Simulation summary

Task: estimate the r²SCAN result for MgCuAl (Amm2).
Answer: unit cell volume (Z = 8) 377.3 Å³

Q: What does MACE-MPA-0 (machine-learned potential) give for Cu1 Na1 Se1 (Cmme) (remark: doubtful: it relaxed to a cell whose proportions differ from the given one's by over 8%)?
A: The unit cell volume (12 atoms) is 304.9 Å³.